Calculated properties

Task: estimate the r²SCAN result for ZrPt2Zn3 in P6/mmm.
Answer: Zn NQCC (absolute value) 21.8 MHz and Zn NQR frequency ν_NQR (highest line) 6.01 MHz

Q: What does r²SCAN give for LuNiSi2 in Cmcm?
A: The Ni NQCC (absolute value) is 1.14 MHz and the Ni NQR frequency ν_NQR (highest line) is 0.589 MHz.

Task: estimate the r²SCAN result for La2Zn3GaAl4 in P-4m2.
Answer: Ga NQCC (absolute value) 23.8 MHz and Ga NQR frequency ν_NQR (highest line) 11.9 MHz

Task: estimate the r²SCAN result for CsGa(SeO4)2 in P-3.
Answer: Ga NQCC (absolute value) 1.74 MHz, Ga NQR frequency ν_NQR (highest line) 0.872 MHz, electric field gradient Vzz at Se -6.72 ×10²¹ V/m² and (Vxx − Vyy)/Vzz at the Se site 0.00

Q: What does r²SCAN+U give for RbBaNpO4 in I4mm?
A: The Ba NQCC (absolute value) is 44.5 MHz and the Ba NQR frequency ν_NQR (highest line) is 22.3 MHz.

Q: What does r²SCAN+rVV10 give for Cs2NaBiCl6 in R-3?
A: The Na NQCC (absolute value) is 0.076 MHz, the Na NQR frequency ν_NQR (highest line) is 0.038 MHz, the electric field gradient Vzz at Bi is 0.26 ×10²¹ V/m², the (Vxx − Vyy)/Vzz at the Bi site is 0.00, the Bi NQCC (absolute value) is 2.62 MHz and the Bi NQR frequency ν_NQR (highest line) is 0.437 MHz.

Q: What does r²SCAN+rVV10 give for CsInSnBr6 in P312?
A: The In NQCC (absolute value) is 11.4 MHz, the In NQR frequency ν_NQR (highest line) is 1.91 MHz, the electric field gradient Vzz at Sn is 1.33 ×10²¹ V/m², the (Vxx − Vyy)/Vzz at the Sn site is 0.00, the electric field gradient Vzz at Br is 20.9 ×10²¹ V/m² and the (Vxx − Vyy)/Vzz at the Br site is 0.89.

Q: What does r²SCAN+U give for NiFe(BO3)2 in R-3?
A: The O NQCC (absolute value) is 4.88 MHz and the O NQR frequency ν_NQR (highest line) is 1.46 MHz.